[r2SCAN] cubic Ca6ZrS8 (calcium zirconium sulfide) [Fm-3m, cubic]: average volume of calcium atoms by Bader partitioning = 13.3 Å³, average volume of zirconium atoms by Bader partitioning = 12.5 Å³, average volume of sulfur atoms by Bader partitioning = 33.3 Å³
[r2SCAN+rVV10] RbBiMgTe3 [P21/m]: average volume of rubidium atoms by Bader partitioning = 30.0 Å³, average volume of bismuth atoms by Bader partitioning = 26.9 Å³, average volume of magnesium atoms by Bader partitioning = 7.3 Å³, average volume of tellurium atoms by Bader partitioning = 51.6 Å³
[r2SCAN] monoclinic Sc2IrSi2 (scandium iridium silicide) [C2/m, monoclinic]: average volume of scandium atoms by Bader partitioning = 11.3 Å³, average volume of iridium atoms by Bader partitioning = 24.4 Å³, average volume of silicon atoms by Bader partitioning = 19.1 Å³
[r2SCAN] monoclinic Ag8ZnGa2 intermetallic [C2/m, monoclinic]: average volume of silver atoms by Bader partitioning = 17.4 Å³, average volume of zinc atoms by Bader partitioning = 13.9 Å³, average volume of gallium atoms by Bader partitioning = 15.4 Å³
[r2SCAN] trigonal Zn2Sr2O2TeSe [P3m1, trigonal]: average volume of strontium atoms by Bader partitioning = 18.9 Å³, average volume of zinc atoms by Bader partitioning = 14.4 Å³, average volume of oxygen atoms by Bader partitioning = 18.5 Å³, average volume of tellurium atoms by Bader partitioning = 39.4 Å³, average volume of selenium atoms by Bader partitioning = 33.4 Å³
[r2SCAN] NiRh [C2/m]: average volume of nickel atoms by Bader partitioning = 10.6 Å³, average volume of rhodium atoms by Bader partitioning = 14.3 Å³
[r2SCAN+rVV10] orthorhombic ordered Cs0.2Rb0.8I [Immm, orthorhombic]: average volume of cesium atoms by Bader partitioning = 41.0 Å³, average volume of rubidium atoms by Bader partitioning = 31.2 Å³, average volume of iodine atoms by Bader partitioning = 64.6 Å³
[r2SCAN] orthorhombic TaO5P [Pnma, orthorhombic]: average volume of tantalum atoms by Bader partitioning = 8.9 Å³, average volume of phosphorus atoms by Bader partitioning = 2.7 Å³, average volume of oxygen atoms by Bader partitioning = 16.5 Å³
[r2SCAN+rVV10] cubic Fr2YCuCl6 (francium yttrium copper chloride) [Fm-3m, cubic]: average volume of francium atoms by Bader partitioning = 38.7 Å³, average volume of yttrium atoms by Bader partitioning = 13.8 Å³, average volume of copper atoms by Bader partitioning = 12.6 Å³, average volume of chlorine atoms by Bader partitioning = 29.3 Å³
[r2SCAN+rVV10] triclinic C17H12FNO [P-1, triclinic]: average volume of carbon atoms by Bader partitioning = 10.3 Å³, average volume of hydrogen atoms by Bader partitioning = 6.2 Å³, average volume of oxygen atoms by Bader partitioning = 16.2 Å³, average volume of nitrogen atoms by Bader partitioning = 14.3 Å³, average volume of fluorine atoms by Bader partitioning = 16.3 Å³
[r2SCAN+rVV10] monoclinic ordered K0.5Na0.5SH [C2/m, monoclinic]: average volume of potassium atoms by Bader partitioning = 21.2 Å³, average volume of sodium atoms by Bader partitioning = 9.8 Å³, average volume of hydrogen atoms by Bader partitioning = 6.7 Å³, average volume of sulfur atoms by Bader partitioning = 34.9 Å³
[r2SCAN+rVV10] RbK4Cl5 [C2/m]: average volume of rubidium atoms by Bader partitioning = 27.9 Å³, average volume of potassium atoms by Bader partitioning = 21.5 Å³, average volume of chlorine atoms by Bader partitioning = 39.4 Å³